First-principles data

Q: What does r2SCAN give for In<sub>2</sub>Cr<sub>2</sub>Ga<sub>2</sub>O<sub>9</sub> (Pbam, No. 55) (remark: another spin order may be lower)?
A: The net magnetic moment is 5.97 μB per formula unit.

Q: What does r2SCAN give for SrPd<sub>2</sub>Cd (R-3m, No. 166)?
A: The net magnetic moment is 0.00 μB per formula unit.

Q: What does r2SCAN+rVV10 give for Co<sub>2</sub>Fe<sub>5</sub>Ni<sub>5</sub> (C2/m, No. 12) (remark: another spin order may be lower)?
A: The net magnetic moment is 21.43 μB per formula unit.

Task: estimate the r2SCAN result for Fe<sub>2</sub>Pt<sub>3</sub>Mn (C2/m, No. 12) (remark: not the ground state).
Answer: net magnetic moment 11.57 μB per formula unit

Task: estimate the r2SCAN result for KCr<sub>2</sub>Mn<sub>6</sub>O<sub>16</sub> (P-1, No. 2) (remark: another spin order may be lower).
Answer: net magnetic moment 23.0 μB per formula unit

Task: estimate the r2SCAN+U result for Na2MgCo3O8 (C2/m) (remark: the magnetic order is undecided).
Answer: net magnetic moment 1.00 μB per formula unit

Task: estimate the PBE+U result for Eu<sub>3</sub>ZrBi<sub>3</sub>Sb<sub>2</sub> (P6<sub>3</sub>/mcm, No. 193) (remark: another spin order may be lower).
Answer: net magnetic moment 7.01 μB per formula unit

Q: What does r2SCAN give for Fe3Co4Ge (P4/mmm)?
A: The net magnetic moment is 15.78 μB per formula unit.

Q: What does r2SCAN+rVV10 give for PbS<sub>2</sub> (R-3m, No. 166)?
A: The net magnetic moment is 0.00 μB per formula unit.

Q: What does PBE give for Mn<sub>3</sub>GeC (Pm-3m, No. 221) (remark: other calculations of this phase find no net moment)?
A: The net magnetic moment is 2.88 μB per formula unit.

Q: What does r2SCAN+U give for Ca<sub>6</sub>VO<sub>8</sub> (Fm-3m, No. 225) (remark: the magnetic order is undecided)?
A: The net magnetic moment is 1.00 μB per formula unit.

Q: What does r2SCAN+rVV10 give for RhIrSe<sub>3</sub> (R3c, No. 161)?
A: The net magnetic moment is 0.00 μB per formula unit.

Task: estimate the r2SCAN+rVV10 result for TaNbPo<sub>6</sub> (Amm2, No. 38).
Answer: net magnetic moment 0.00 μB per formula unit

Task: estimate the r2SCAN result for Be<sub>2</sub>Ge<sub>5</sub>N<sub>8</sub> (C2/m, No. 12).
Answer: net magnetic moment 0.00 μB per formula unit

Task: estimate the PBE result for LuYO3 (R-3).
Answer: net magnetic moment 0.00 μB per formula unit

Task: estimate the PBE result for ScVSi (P4/nmm).
Answer: net magnetic moment 0.42 μB per formula unit